Computed values

Task: estimate the PET-OMAD-S+D3(BJ) (machine-learned potential) result for Ga2TeS (space group P3m1, trigonal) (P3m1 ordering, 33% unlike pairs).
Answer: energy relative to the P63mc order -2.500 meV/atom